{"compound": "O12PbRb2W3", "space_group": "R-3m", "method": "r2SCAN", "electron density-of-states effective mass [m0]": 8.7, "conduction-band effective DOS at room temperature [cm⁻³]": 6.5e+20, "energy offset of the second conduction band from the first [eV]": 0.00, "m_h [m0]": 2.9, "valence-band density-of-states effective mass [m0]": 12, "valence band effective density of states N_v at room temperature [cm⁻³]": 1e+21}